| crystal | space group | functional | m$_n$* parallel to the (001) plane [m0] | m$_e$* along c [m0] |
|---|---|---|---|---|
| SrCu2O2 | I41/amd | r2SCAN meta-GGA | 0.43 | 0.55 |